At the DFT-LDA level, rock salt SrSe shows a unit cell volume (Z = 4) of 229.6 Å³.
At the r2SCAN+rVV10 level, Bi2MnO3F3 (P-1) shows a unit cell volume of 241.9 Å³ and a number of formula units Z of 2.
At the r2SCAN meta-GGA level, Zr4GeC2 (Cmcm) shows a unit cell volume (Z = 4) of 458.4 Å³ and a volume per atom of 16.37 Å³.
According to r2SCAN meta-GGA, Mg5Ag2 (Ibam) has a unit cell volume of 567.0 Å³ and a number of atoms in the cell of 28.
According to r2SCAN meta-GGA, h-WO3 (P6/mmm) has a unit cell volume of 179.5 Å³, a number of formula units Z of 3 and a volume per atom of 14.95 Å³.
At the PET-OMAD-S+D3(BJ) (machine-learned potential) level, demicheleite-(Cl) (BiSCl) shows a unit cell volume of 282.9 Å³ and a number of atoms in the cell of 12.
At the r2SCAN meta-GGA level, AgAuIn4 (P4/mmm) shows a unit cell volume (Z = 1) of 143.2 Å³.
According to optB86b-vdW, A15 Nb3Si (Pm-3n) has a unit cell volume of 133.5 Å³ and a number of formula units Z of 2.
According to vdW-DF-cx, Ca4Ag2AuBi (R-3m) has a unit cell volume (hexagonal axes) of 604.6 Å³ and a number of atoms in the cell of 24.
At the HSE06 hybrid DFT level, AuInI4 (I-4) shows a unit cell volume of 538.6 Å³, a number of atoms in the cell of 12 and a volume per atom of 44.89 Å³.
At the r2SCAN meta-GGA level, Co3Ge2 (Pnma) shows a unit cell volume of 251.6 Å³ and a number of atoms in the cell of 20.
At the HSE06 hybrid DFT level, GaAl7As8 (Pmm2) shows a unit cell volume of 365.8 Å³ and a number of formula units Z of 1.
At the DFT (PBE) level, B4N2AsP (R3m) shows a unit cell volume (hexagonal axes) of 225.3 Å³, a number of atoms in the cell of 24 and a volume per atom of 9.386 Å³.
At the DFT (PBEsol) level, In4Sn3Pb (I-42m) shows a unit cell volume of 433.3 Å³ and a number of atoms in the cell of 16.
At the rev-vdW-DF2 level, orthorhombic GeSe shows a unit cell volume of 187.6 Å³ and a number of formula units Z of 4.
According to DFT (PBE), B2 ZrRu (Pm-3m) has a unit cell volume of 35.04 Å³ and a number of atoms in the cell of 2.
At the DFT (PBEsol) level, Cs2RbBr3 (I4/mmm) shows a unit cell volume of 534.8 Å³ and a number of atoms in the cell of 12.
At the DFT-LDA level, In3AlGa2N6 (P31m) shows a unit cell volume of 154.1 Å³ and a number of formula units Z of 1.
At the DFT-LDA level, half-Heusler LiInGe (F-43m) shows a unit cell volume (Z = 4) of 239.4 Å³.
At the DFT (PBEsol) level, KTaF6 (Fm-3m) shows a unit cell volume (32 atoms) of 749.7 Å³ and a volume per atom of 23.43 Å³.
According to DFT (PBEsol), YZrFeGe2 (C2/m) has a unit cell volume of 354.2 Å³ and a number of formula units Z of 4.
At the DFT (PBEsol) level, wurtzite BP (P63mc) shows a unit cell volume (Z = 2) of 46.20 Å³.
According to SevenNet-0 (machine-learned potential), RbNaZnO2 (C2/c) has a unit cell volume of 329.7 Å³ and a number of atoms in the cell of 20.
At the DFT (PBEsol) level, Hf3VO8 (C2/m) shows a unit cell volume of 280.2 Å³ and a number of formula units Z of 2.
At the HSE06 hybrid DFT level, ordered Ba0.25Sr0.75Sn0.25Ge0.75 (Pmm2) shows a unit cell volume (8 atoms) of 253.4 Å³.
At the DFT (PBEsol) level, Ga3BNP3 (Cm) shows a unit cell volume of 250.5 Å³, a number of formula units Z of 2 and a volume per atom of 15.65 Å³.
According to r2SCAN meta-GGA, Ca3In3Sn2 (Cmcm) has a unit cell volume (Z = 4) of 914.0 Å³.
At the SevenNet-0 (machine-learned potential) level, PdAu (R-3m) shows a unit cell volume (hexagonal axes, 6 atoms) of 100.9 Å³.
At the r2SCAN meta-GGA level, Na2SeS (P-6m2) shows a unit cell volume of 189.0 Å³ and a number of formula units Z of 2.
According to r2SCAN meta-GGA, Pd7Pb (I4/mmm) has a unit cell volume (16 atoms) of 253.5 Å³.
At the MS0 level, Rb2KIrO6 (Fm-3m) shows a unit cell volume of 705.1 Å³ and a number of formula units Z of 4.
According to r2SCAN meta-GGA, double perovskite Sr2YSbO6 has a unit cell volume (Z = 2) of 281.2 Å³.